Computed values

In the lab, Rb2Hg6S7 (phase not stated) shows a density of 6.65 g/cm³ (X-ray density). Calculations on Rb2Hg6S7 (space group P42nm) with r2SCAN+rVV10 yield a density of 6.67 g/cc, an E_hull (compound itself excluded from the hull) of 4 meV per atom and a crystal binding energy relative to isolated atoms of 2.36 eV per atom.

With r2SCAN+U, we obtain for VCr2BaO6 (space group C2/m) a density of 4.64 g/cc and an E_hull (compound itself excluded from the hull) of 62 meV per atom.

Calculations on VCr2CoAs3 (space group C2/m) with r2SCAN+rVV10 yield a density of 6.85 g/cc, an E_hull (compound itself excluded from the hull) of 105 meV per atom, a crystal binding energy relative to isolated atoms of 4.13 eV per atom and a density of states at the Fermi energy of 0.42 per eV per atom.

Calculations on AuCuSe (space group C222) with r2SCAN+rVV10 yield a density of 9.06 g/cc, an E_hull (compound itself excluded from the hull) of 70 meV per atom, a crystal binding energy relative to isolated atoms of 3.61 eV per atom and a density of states at the Fermi energy of 0.02 per eV per atom.

With r2SCAN meta-GGA, we obtain for Fe0.69Co0.18Y0.13 metallic glass (remark: a learned potential made the glass) a density of 7.12 g/cc.

Calculations on Ag3HSe2O8 (space group P-1) with r2SCAN meta-GGA yield a density of 5.39 g/cc, an E_hull (compound itself excluded from the hull) of 24 meV per atom and a crystal binding energy relative to isolated atoms of 3.34 eV per atom.

Calculations on Ag2GeTe3 (space group Imm2) with r2SCAN+rVV10 yield a density of 6.03 g/cc, an E_hull (compound itself excluded from the hull) of 21 meV per atom, a crystal binding energy relative to isolated atoms of 3.03 eV per atom and a density of states at the Fermi energy of 0.17 per eV per atom.

Calculations on a-Si0.55Ge0.34Ca0.11O1.89 with r2SCAN+rVV10 (remark: a learned potential made the glass) yield a density of 2.95 g/cc.

Calculations on InBi3O6 (space group Ia-3) with r2SCAN+rVV10 yield a density of 8.68 g/cc, an E_hull (compound itself excluded from the hull) of 113 meV per atom and a crystal binding energy relative to isolated atoms of 4.11 eV per atom.

With r2SCAN meta-GGA, we obtain for Co5Mn2Ca (space group Cmcm) a density of 6.06 g/cc, an E_hull (compound itself excluded from the hull) of 45 meV per atom, a crystal binding energy relative to isolated atoms of 4.09 eV per atom and a density of states at the Fermi energy of 0.68 per eV per atom.

Calculations on Pt2AgSe3 (space group P-3m1) with r2SCAN+rVV10 yield a density of 10.00 g/cc, an E_hull (compound itself excluded from the hull) of -13 meV per atom and a crystal binding energy relative to isolated atoms of 4.28 eV per atom.

In the lab, GeS (amorphous) shows a density of 3.31 g/cm³ (freshly precipitated powder). With r2SCAN+rVV10, we obtain for germanium monosulfide (space group Imm2) (remark: elastically unstable) a density of 3.64 g/cc.

With r2SCAN meta-GGA, we obtain for SnPd5As (space group P4/mmm) a density of 10.59 g/cc, an E_hull (compound itself excluded from the hull) of -31 meV per atom, a crystal binding energy relative to isolated atoms of 4.27 eV per atom and a density of states at the Fermi energy of 0.49 per eV per atom.

With r2SCAN meta-GGA, we obtain for PtPd3Ba2As4 (space group P-4m2) a density of 8.54 g/cc.

Calculations on a-SiCaOxNy (Si:Ca = 69:31, O:N = 48:52) with r2SCAN+rVV10 (remark: a learned potential made the glass) yield a density of 2.84 g/cc.

Calculations on CrNiF7 (space group I4/m) with r2SCAN+U+rVV10 yield a density of 3.89 g/cc and a density of states at the Fermi energy of 0.268 per eV per atom.

With DFT (PBEsol), we obtain for Al2InPAs2 (space group I-4m2) a density of 4.093 g/cc, a mean nearest-neighbour distance of 2.457 Å, an a of 4.059 Å, a c of 17.21 Å and an average In-site bond length (4 nearest neighbors) of 2.598 Å.

Calculations on Sc3TaN4 (space group Cmmm) with r2SCAN meta-GGA yield a density of 7.01 g/cc, an E_hull (compound itself excluded from the hull) of 35 meV per atom, a crystal binding energy relative to isolated atoms of 6.90 eV per atom and a density of states at the Fermi energy of 0.21 per eV per atom.

With rVV10, we obtain for C2F4S2 (space group P21/c) a density of 2.265 g/cc, a mean nearest-neighbour distance of 1.488 Å, a β (conventional cell) of 97.30 deg and an average F-site bond length (first coordination sphere) of 1.374 Å.

With r2SCAN meta-GGA, we obtain for Zr4B6Se (space group P-6m2) a density of 6.48 g/cc, a crystal binding energy relative to isolated atoms of 6.78 eV per atom and a density of states at the Fermi energy of 0.11 per eV per atom.

In experiments on RuAl (B2, Pm-3m), the density is 7.95 g/cm³. Calculations on ruthenium aluminide (space group P2/m) with r2SCAN meta-GGA yield a density of 7.741 g/cc, a mean nearest-neighbour distance of 2.550 Å, an a of 4.212 Å, a unit-cell parameter b of 2.934 Å, a c of 6.694 Å and a β (conventional cell) of 95.09 deg.

With r2SCAN+rVV10, we obtain for RhAuGe2S6 (space group R-3m) a density of 5.16 g/cc, an E_hull (compound itself excluded from the hull) of 206 meV per atom, a crystal binding energy relative to isolated atoms of 3.85 eV per atom and a density of states at the Fermi energy of 0.39 per eV per atom.

Calculations on GeB2Se5 (space group P-1) with r2SCAN+rVV10 yield a density of 4.41 g/cc, an E_hull (compound itself excluded from the hull) of 30 meV per atom and a crystal binding energy relative to isolated atoms of 3.98 eV per atom.

Calculations on MoRb10As14O2S2I2 (space group P1) with r2SCAN meta-GGA yield a density of 3.36 g/cc, an E_hull (compound itself excluded from the hull) of 31 meV per atom and a crystal binding energy relative to isolated atoms of 3.06 eV per atom.